Simulation summary

Calculations on K2H(CN) (R3m, No. 160) with r2SCAN+rVV10 yield a stabilisation energy of the self-trapped hole relative to the delocalised hole of 1.14 eV and an energy of the self-trapped hole level above the valence band maximum of 4.02 eV.
Calculations on alpha-Al2O3 (R-3c) (temperature: 300, bands: hse06, carriers: electrons, doping: 19) with r2SCAN's bands fitted to HSE06's (with spin-orbit coupling) yield a HSE06+SOC band gap of the bands used of 8.10 eV.
Calculations on NdAuSn (P63/mmc) with DFT-r2SCAN yield a worst-axis ρ_0λ of 82.2 ×10⁻¹⁶ Ω m².
With DFT-HSE06, we obtain for CsTlPbF6 (P312, No. 149) a calculated band gap E_g of 4.7 eV.
Calculations on PbCd2ZnSe4 (Cm, No. 8) with DFT (LDA) (remark: doubtful: the gap is so narrow that the bands may be crossed or inverted) yield a calculated lowest direct bandgap of 0.827 eV.
Calculations on NiTe2 (Pnnm, No. 58) with DFT-r2SCAN yield a net magnetization of 0.0 μB per atom.
With r2SCAN with HSE06 band edges, we obtain for N on O's site in Mg3Al14O24 (Cm) (site 2a at 0.92 0 0.3, in the growth that favours it most) a defect formation energy at the valence band maximum (q = +1) of 3.54 eV, a defect formation energy at the valence band maximum (q = 0) of 2.69 eV and a defect formation energy at the valence band maximum (q = -1) of 4.42 eV.
Calculations on H6O2ICl (R3m, No. 160) (-2% (0001) biaxial strain) with HSE06+BSE yield a binding energy E_bind of the lowest momentum-direct exciton of 0.748 eV, an energy of the lowest optically active exciton of 4.847 eV and a refractive index at 589 nm including excitonic effects of 1.799.
Calculations on substitutional Mo on the Hf site (next to 6 N) in HfNbCN (P3m1, No. 156) (doped with 25% molybdenum) with DFT-r2SCAN yield a DOS near E_F (about ±0.4 eV) of 0.385 states/eV per atom.
With r2SCAN+rVV10, we obtain for K4Au2SbAs (Amm2) an E above hull of 3 meV per atom, a cohesive energy of the solid of 2.74 eV atom⁻¹, a ρ of 5.02 g cm⁻³ and a heat of formation with spin-orbit effects included of -0.584 eV atom⁻¹.
With DFT-r2SCAN, we obtain for GaS2BrO8 (C2/m, No. 12) a ΔE_f of -1.3 eV atom⁻¹.
Calculations on ordered InSbS1.5Se1.5 (R3m, No. 160) (cell parameters taken from Bi2Sb2S3Se3) with r2SCAN+D3(BJ) (remark: without LO-TO splitting) yield an ω_max(Γ) of 261 cm-1.